Crystal; Space group; Case; Functional; Remark; Result; observed
Zn2AuAl; P4/mmm; -; r²SCAN; -; atomic volume 15.5 Å3/atom; -
CSi3; Cmcm; -; HSE; -; near-Fermi-level density of states (DOS, window half-width ≈ 0.2 eV) 0.037 states/eV per atom; -
NiMnCl4; P2/m; -; r2SCAN+U+rVV10; -; heat of formation -1.32 eV/atom; -
Ba2MgCdAu4Zn4; C2/m; -; r²SCAN; -; lowest zone-centre optic mode frequency (negative when imaginary) 43.52 cm-1; -
Ge13C; I-4m2; -1% (001) biaxial strain; HSE; -; atomic volume 20.9 Å3/atom; -
rhombohedral Zn2GeO4; -; -; r2SCAN shifted to the HSE06 gap; -; "long-wavelength refractive index 1.74; optical permittivity ε_opt 3.04; index of refraction at 589 nm 1.77; birefringence in the long-wavelength limit 0.023; refractive-index anisotropy at 589 nm 0.024; νd 34"; refractive index 1.802 (hexagonal, at 589 nm, along c)
Hf2Mn3Fe; R-3m; -; r²SCAN; -; "log-log slope of magnetic moment versus volume 1.64; K 105 GPa"; -
Na3Ca2WO6; C2/m; at 600 K; r2SCAN+U; -; CV/V 3.09 MJ/(m³ K); -
NiAl(110) (Pm-3m) on top of RuAl(110) (Pm-3m), fit 2; -; -; r2SCAN+rVV10; -; "work of separation 4.34 J m⁻²; smallest cross-interface atomic separation 2.51 angstrom; contact potential difference V_CPD 0.0985 eV"; -
pseudobrookite MgTi2O5; -; (001) face, top layer half a layer of MgO, then O; r²SCAN; -; "displacement of surface magnesium atoms away from the middle of the slab -0.21 angstrom; displacement of surface oxygen atoms away from the middle of the slab -0.11 angstrom"; -
La2Pt4AuAl3; P-4m2; -; r²SCAN; -; density ρ 11.2 g/cm³; -
Y2AuGa2; C2/m; -; r²SCAN; -; "plasma frequency ωp 2.81 eV; root mean square (RMS) electron velocity on the Fermi surface 4.13 ×10⁵ m/s; product of electrical resistivity ρ and carrier mean free path λ 27.3 ×10⁻¹⁶ Ω m²; minimum plasma frequency 2.06 eV; plasma frequency along the direction where it is highest 3.60 eV; ρ × λ (best axis) 17.9 ×10⁻¹⁶ Ω m²"; -
TiV2O4; Fd-3m; (310) surface; r2SCAN+U; -; surface formation energy 1.67 J m⁻²; -
MgLiCuSnS4; I-4; -; HSE; -; calculated VBM–CBM gap 2.29 eV; -
Ba3MgNb2O9; P-3m1; F on O's site, site 6i at 0.17 0.83 0.67; r2SCAN with HSE06 band edges; further charges may be stable; "zero-phonon line for hole capture in charge state 0 3.81 eV; relaxation energy for hole capture in charge state 0 0.88 eV; average phonon energy ⟨ħω⟩ for hole trapping at a defect of charge 0 78 meV; Huang–Rhys factor (lower bound) for hole capture in the 0 charge state 11.4; classical barrier height Eb for nonradiative h⁺ capture at q = 0 2.42 eV; peak photon energy emitted if hole capture by the 0 charge state is radiative 2.92 eV"; -
perovskite BaHfS3; -; wavelength: 248; HSE; -; "HSE06 refractive index at 248 nm 2.31; HSE06 birefringence at 248 nm 0.111"; -